DFT results

GaAl3B2N6 (Cm) by PET-OMAD-S+D3(BJ) (machine-learned potential) -> unit-cell volume 211.7 Å³, number of formula units Z 2
BeCu2Cl4 (I-42m) by PBEsol+D3(BJ) -> unit cell volume 259.7 Å³, number of atoms in the cell 14
Hg2ZnSe2Te (I-4m2) by Stillinger-Weber (force field) -> volume of the conventional unit cell (Z = 2) 333.7 Å³
TiAl3N4 (Pm-3m) by DFT (LDA) -> conventional cell volume 67.97 Å³, number of formula units Z 1, volume per atom 8.496 Å³
GaTeSiAs (P3m1) by SevenNet-0+D3(BJ) (machine-learned potential) (remark: doubtful: it relaxed to a cell whose proportions differ from the given one's by over 8%) -> conventional cell volume 102.0 Å³, number of formula units Z 1, volume per atom 25.51 Å³
RuPd2Si4 (R-3m) by DFT-r2SCAN -> conventional cell volume (hexagonal axes, Z = 3) 324.6 Å³
UPd4Al (F-43m) by HISS -> cell volume V (Z = 4) 417.5 Å³, volume per atom 17.40 Å³
Ta3NbHf2C6 (P3m1) by DFT-PBEsol -> conventional cell volume 136.0 Å³, number of formula units Z 1, volume per atom 11.34 Å³